- monoclinic Na2SrHgF8 in #10: DFT (r2SCAN) unit-cell volume (12 atoms) 169.6 Å³, volume per atom 14.13 Å³
- rhombohedral Hg3Zn4S3Te4 in #160: PET-OMat-S (machine-learned potential) unit-cell volume (hexagonal axes) 1189 Å³, number of formula units Z 3
- orthorhombic Ir2PtCuAl4 in #21: MACE-MPA-0 (machine-learned potential) unit-cell volume 223.6 Å³, number of formula units Z 2
- orthorhombic Ge2Ta2O7 in #36: DFT (r2SCAN) unit-cell volume (44 atoms) 580.8 Å³